DFT results

Compound, Symmetry, Theory, Spin-splitting energy ΔE (VB) [meV], Spin-splitting parameter α of the valence band [eV Å], Spin-orbit-induced spin splitting in the conduction band [meV], Spin-splitting parameter α of the conduction band [eV Å]
Tl2TeBr6, P4/mnc, r2SCAN + SOC, 0.00, 0.00, 0.00, 0.00